Computed values

| Crystal | Space group | Functional | Unit cell volume [Å³] | Number of formula units Z |
|---|---|---|---|---|
| wurtzite SiGe | P63mc | DFT (PBEsol) | 85.66 | 2 |